Calculated properties

rhombohedral In3Ga2As4Sb (space group No. 160) by MACE-MPA-0 (machine-learned potential) (remark: without LO-TO splitting) → top optical phonon 236 cm⁻¹
monoclinic Ca2MgMoO6 (space group No. 14), 300 K by r²SCAN → lattice thermal conductivity within one 100 nm grain (a) 3.6 W/(m K), lattice thermal conductivity within one 100 nm grain (b) 3.4 W/(m K), lattice thermal conductivity within one 100 nm grain (c) 3.8 W/(m K)
rhombohedral Cd5Zn2Se7 (space group No. 160), (0001) in-plane biaxial strain of +1.5%, no out-of-plane cell relaxation by PBEsol → hole mass (harmonic mean over directions) 0.170 m_e, energy relative to the unstrained cell 3.789 meV/atom, mean in-plane stress, positive in tension 1.716 GPa
In0.4375Al0.4375Ga0.125As/indium phosphide heterojunction, coherently strained to (001)-oriented InP by HSE06 with spin–orbit coupling → electron barrier from the first layer into the second -0.147 eV, hole barrier from the first layer into the second 0.238 eV, computed first layer's gap 1.293 eV, computed second layer's gap 1.384 eV
monoclinic InSnS2Br (space group No. 11) by r2SCAN+rVV10 shifted to the HSE06 gap → computed onset above band gap 0.69 eV, onset of direct absorption at 10 per μm 3.45 eV, direct absorption at 589 nm 0.24 per μm, efficiency of an ideal solar cell 0.5 μm thick by direct absorption 10.3 %
rhombohedral perovskite lanthanum aluminate, F_O-F_O by r²SCAN → lowest energy found relative to the nearest pair (charge +2, 3.57 Å apart) -0.09 eV, lowest energy found relative to the nearest pair (charge +2, 4.03 Å apart) -0.11 eV, lowest energy found relative to the nearest pair (charge +2, 4.56 Å apart) -0.07 eV, lowest energy found relative to the nearest pair (charge +2, 4.74 Å apart) -0.08 eV, lowest energy found relative to the nearest pair (charge +2, 4.93 Å apart) -0.09 eV, lowest energy found relative to the nearest pair (charge +2, 5.36 Å apart) -0.09 eV
trigonal LaInGe (space group No. 156) by r²SCAN → permittivity at 633 nm (ε1) 11, permittivity at 633 nm (ε2) 18
In4Se5S (space group P1) by r²SCAN → net moment 0.0 μB per atom